Formula & Symmetry & Theory & Result \\
\hline
CrNaSe2 & R-3m & r²SCAN+rVV10 & conventional cell volume (hexagonal axes) 244.9 Å³; number of formula units Z 3 \\
Cd2SiO4 & P-3m1 & r2SCAN & cell volume V (Z = 2) 184.7 Å³ \\
UO2H2 & R-3m & LDA & unit cell volume (hexagonal axes) 210.9 Å³; number of atoms in the cell 15 \\
IrSe2 & Pnma & revTPSS & unit cell volume 470.6 Å³; number of formula units Z 8 \\
IrTi3TaHf & R3m & vdW-DF3-opt2 & unit-cell volume (hexagonal axes) 306.2 Å³; number of formula units Z 3 \\
ReMgF6 & R-3 & r2SCAN & unit-cell volume (hexagonal axes) 315.4 Å³; number of formula units Z 3 \\
TiSnPb2O6 & Fm-3m & PBE & volume of the unit cell 530.4 Å³; number of formula units Z 4; volume per atom 13.26 Å³ \\
YB2C2 & P4/mbm & r2SCAN & volume of the conventional unit cell (10 atoms) 101.9 Å³ \\
cubic MgO2 & - & HSE06 & unit cell volume 112.9 Å³; number of formula units Z 4; volume per atom 9.411 Å³ \\
Ga2AgCuBr8 & C2 & PBEsol & unit-cell volume 739.0 Å³; number of formula units Z 2 \\
InRbF2Cl2 & P4/mmm & HSE06 & volume of the conventional unit cell (6 atoms) 147.8 Å³ \\
PtVSi & F-43m & PBEsol & unit-cell volume (Z = 4) 191.0 Å³ \\
W2AlTlO8 & P-3m1 & r²SCAN+rVV10 & unit cell volume (Z = 1) 193.4 Å³ \\
YSmS2 & R-3m & r2SCAN & volume of the unit cell (hexagonal axes) 262.2 Å³; number of formula units Z 3 \\
ThCdK2S4 & P2/m & r2SCAN & conventional cell volume (8 atoms) 212.8 Å³ \\
TmCrO4 & I4122 & r²SCAN+U & unit-cell volume 303.6 Å³; number of formula units Z 4 \\
InNb2C MAX phase & - & PBEsol & volume of the unit cell 123.3 Å³; number of atoms in the cell 8; volume per atom 15.41 Å³ \\
Tc2Ti15Pb2Ca13O48 & P1 & r2SCAN & conventional cell volume 912.0 Å³; number of formula units Z 1 \\
1T'-TaTe2 & - & optB86b-vdW & cell volume (Z = 6) 473.8 Å³ \\
IrCoBaO6 & P312 & LDA & conventional cell volume 120.4 Å³; number of atoms in the cell 9; volume per atom 13.37 Å³ \\
ScYLa2O6 & P1 & r2SCAN & conventional cell volume (Z = 2) 313.5 Å³ \\
BeAg2GeSe4 & I-4 & PBEsol & unit cell volume (Z = 2) 358.4 Å³ \\
RuCoPd2Si8 & P4mm & PET-OMat-S (machine-learned potential) & volume of the unit cell 180.8 Å³; number of atoms in the cell 12; volume per atom 15.07 Å³ \\
SnRu2Dy2 & Immm & r2SCAN & volume of the conventional unit cell 212.3 Å³; number of formula units Z 2 \\